DFT results

formula & method & remark & result \\
\hline
melt-quenched amorphous Ga26S74 (at.%) & r2SCAN+rVV10 & a learned potential made the glass & harmonic specific heat at 100 K 0.307 J/g·K; harmonic specific heat at 150 K 0.404 J/g·K; harmonic specific heat at 200 K 0.465 J/g·K; harmonic specific heat at 250 K 0.503 J/g·K; harmonic specific heat at 300 K 0.527 J/g·K; harmonic specific heat at 400 K 0.555 J/g·K \\
melt-quenched amorphous Hf0.85Sc0.15O0.77N0.77 & r2SCAN+rVV10 & a learned potential made the glass & harmonic specific heat at 500 K 0.311 J/g·K; harmonic specific heat at 600 K 0.322 J/g·K \\
amorphous In64Sn36 oxide & r2SCAN+rVV10 & a learned potential made the glass & harmonic specific heat at 100 K 0.161 J/g·K; harmonic specific heat at 150 K 0.235 J/g·K; harmonic specific heat at 200 K 0.292 J/g·K; harmonic specific heat at 250 K 0.334 J/g·K; harmonic specific heat at 300 K 0.364 J/g·K; harmonic specific heat at 400 K 0.401 J/g·K \\
melt-quenched amorphous Ge44Sb20S36 (at.%) & r2SCAN+rVV10 & a learned potential made the glass & harmonic specific heat at 100 K 0.229 J/g·K; harmonic specific heat at 150 K 0.285 J/g·K; harmonic specific heat at 200 K 0.314 J/g·K; harmonic specific heat at 250 K 0.331 J/g·K; harmonic specific heat at 300 K 0.341 J/g·K; harmonic specific heat at 400 K 0.352 J/g·K \\
melt-quenched amorphous (HfO2)0.722(La2O3)0.183(ZrO2)0.095 & r2SCAN+rVV10 & a learned potential made the glass & harmonic specific heat at 100 K 0.133 J/g·K; harmonic specific heat at 150 K 0.194 J/g·K; harmonic specific heat at 200 K 0.239 J/g·K; harmonic specific heat at 250 K 0.272 J/g·K; harmonic specific heat at 300 K 0.296 J/g·K; harmonic specific heat at 400 K 0.325 J/g·K \\
melt-quenched amorphous (Ta2O5)0.504(SiO2)0.496 & r2SCAN+rVV10 & a learned potential made the glass & harmonic specific heat at 500 K 0.420 J/g·K; harmonic specific heat at 600 K 0.439 J/g·K \\
melt-quenched amorphous (SnO2)0.438(ZnO)0.438(Ga2O3)0.124 & r2SCAN+rVV10 & a learned potential made the glass & harmonic specific heat at 100 K 0.188 J/g·K; harmonic specific heat at 150 K 0.276 J/g·K; harmonic specific heat at 200 K 0.344 J/g·K; harmonic specific heat at 250 K 0.394 J/g·K; harmonic specific heat at 300 K 0.431 J/g·K; harmonic specific heat at 400 K 0.478 J/g·K \\
melt-quenched amorphous (La2O3)0.538(Ta2O5)0.349(BaO)0.113 & r2SCAN+rVV10 & a learned potential made the glass & harmonic specific heat at 500 K 0.351 J/g·K; harmonic specific heat at 600 K 0.361 J/g·K \\